C10H8Br2Fe (space group P2_1) by r2SCAN+rVV10 -> energy above the convex hull 287 meV per atom, cohesive energy of the solid 4.87 eV/atom, calculated density 2.42 g cm⁻³
CaHClF2 (space group P2_1/m) by r²SCAN -> energy above the convex hull 27 meV per atom, cohesive energy of the solid 4.26 eV/atom, calculated density 2.90 g cm⁻³
Li2VO9S2 (space group I4cm) by r2SCAN+U -> energy above the convex hull 1 meV per atom, calculated density 2.68 g cm⁻³
NaH2Cl (space group Cmcm) by r2SCAN+rVV10 -> energy above the convex hull 78 meV per atom, cohesive energy of the solid 2.78 eV/atom, calculated density 1.61 g cm⁻³
UPtBaO6 (space group P-31c) by r²SCAN -> energy above the convex hull 76 meV per atom, cohesive energy of the solid 5.79 eV/atom, calculated density 7.44 g cm⁻³, DFT+SOC formation energy -2.468 eV/atom
La4N2Se3 (space group Pnma) by r2SCAN+rVV10 -> energy above the convex hull 0.0 meV per atom, cohesive energy of the solid 6.01 eV/atom, calculated density 6.04 g cm⁻³
TaMnSr2O6 (space group C2/m) by r2SCAN+U -> energy above the convex hull 0.0 meV per atom, calculated density 6.70 g cm⁻³, DFT+SOC formation energy -3.091 eV/atom
Rb2S3 (space group Cmc21) by r2SCAN+rVV10 -> energy above the convex hull 0.0 meV per atom, cohesive energy of the solid 3.15 eV/atom, calculated density 3.01 g cm⁻³; vs experimental value: density 2.68 g/cm³